Simulation summary

With r2SCAN, we obtain for Sr₂Au₄GeSi₃ (space group #115) a density of states at the Fermi level with spin-orbit coupling of 0.36 per eV per atom.

With HSE06+SOC, we obtain for Bi₄GeTe₆S (space group #164) an intrinsic a-axis thermopower at 600 K of -42 μV/K.

Calculations on Tl₃CeBi₃Se₈ (space group #166) with r2SCAN+rVV10 yield a calculated E_gap of 0.3 eV.

Calculations on Ag₂InGaSe₄ (space group #82) with perturbation theory (r2SCAN) yield an optical dielectric constant (AMSET input) of 8.0.

With r2SCAN, we obtain for Fe2TiGe (space group P4/mmm) an imaginary part of the interband dielectric function at 3 eV of 14 and an imaginary part of the interband dielectric function at 5 eV of 9.7.

Calculations on MgZn₄InAlO₈ (space group #160) with HSE06 yield a calculated E_gap of 2.8 eV.

With r2SCAN+U, we obtain for Ca₄MnF₁₀ (space group #166) a Mn 3d PDOS per atom integrated over occupied states of 5.1, an occupied Mn 3d band centre relative to the VBM of -1.29 eV, a F 2p PDOS per atom integrated over occupied states of 5.8 and an occupied F 2p band centre relative to the VBM of -3.39 eV.

With r2SCAN+U, we obtain for Pu₄PI₅ (space group #12) a Pu–P nearest-neighbor distance of 2.86 angstrom and a Pu–I nearest-neighbor distance of 3.19 angstrom.

Calculations on MgCr₂N₃ (space group #164) with HSE06 yield a calculated E_gap of 0.0 eV.

Calculations on Al₆P₃As₂Sb (space group #115) with PBEsol (remark: doubtful) yield an ε(0) of 11.

Calculations on NaCdP (space group #194) with r2SCAN yield a density ρ of 4.08 g cm⁻³, a decomposition energy ΔEd (compound minus competing phases) of 57 meV/atom and a cohesive energy of 2.24 eV per atom.

With r2SCAN+rVV10, we obtain for a (101) slab of LaZnPO (space group #129) a specific surface energy of 1.1 J/m^2.

Calculations on interstitial H (Hᵢ) in Ca₅MgTe₆ (space group #12) (in the growth that favours it most) with r2SCAN+rVV10 with HSE06 band edges yield a formation energy for EF in the middle of the band gap of 2.00 eV.

With r2SCAN, we obtain for SrNiIrSn2 (space group P4/nmm) a density of states at the Fermi level with spin-orbit coupling of 0.59 per eV per atom.

With r2SCAN, we obtain for Sr₂AgAu₃In₄ (space group #115) a lightness in the CIE L*a*b* color space of 87, a color coordinate a* of -3, a colour coordinate b* of 10 and a CIE 1976 a,b chroma of 11.

With r2SCAN, we obtain for Hf₂ZrSb (space group #63) a plasma energy ħω_p of 3.61 eV, a root mean square (RMS) electron velocity on the Fermi surface of 3.83 ×10⁵ m/s, a ρ0 × λ of 15.2 ×10⁻¹⁶ Ω m², a plasma frequency along the direction where it is lowest of 2.44 eV, a maximum Drude plasma frequency of 4.28 eV and a ρ0λ along the best axis of 11.1 ×10⁻¹⁶ Ω m².

With r2SCAN, we obtain for Zr₂CuAu (space group #99) a PDOS(EF) of zirconium 4d orbitals per eV per atom of Zr of 0.69, a PDOS(EF) of copper 3d orbitals per eV per atom of Cu of 0.051 and a PDOS(EF) of gold 5d orbitals per eV per atom of Au of 0.052.

Calculations on Sc₆AgTe₂ (space group #189) with PBEsol yield a density of states within about 0.4 eV of the Fermi energy of 1.092 states/eV per atom.

With r2SCAN with HSE06 band edges, we obtain for O on the N site (O_{N}) in Ca₄SiN₄ (space group #14) (site 4e at 0.09 0.75 0.51, in the growth that favours it most) (remark: further charges may be stable) an energy of formation for net charge +1 with the electron chemical potential at the VBM of -1.20 eV.

With r2SCAN, we obtain for CsLiRuF6 (space group P312) an atomic volume of 18 A^3/atom.

Calculations on Mg₂Ge₄Te₃Se₃ (space group #8) with TM (remark: doubtful: it includes the strain energy of another functional's geometry) yield an E_f of -0.4 eV per atom.

Calculations on spinel magnesium orthosilicate with G0W0@r2SCAN yield a calculated smallest direct gap from G0W0 with spin-orbit coupling of 8.66 eV and a calculated G₀W₀+SOC gap difference Eg(direct) − Eg(fundamental) of 0.02 eV.

Calculations on Y₂NiAlSi (space group #44) with r2SCAN yield a reflectivity for light of wavelength 450 nm of 46 %, a reflectivity for light of wavelength 550 nm of 50 %, a reflectivity for light of wavelength 633 nm of 57 % and a reflectivity for light of wavelength 650 nm of 58 %.

Calculations on Cs₄ZrO₄ (space group #14) with r2SCAN+rVV10 yield an average on-site force constant of Cs of 43 N/m, an average on-site force constant of Zr of 505 N/m and an average on-site force constant of O of 131 N/m.